DFT results

- VMoS2Br2 (#44): r2SCAN+D4 conventional cell volume 492.0 Å³, number of atoms in the cell 24
- Mg2ZnI6 (#12): r2SCAN+D4 conventional cell volume 615.3 Å³, number of atoms in the cell 18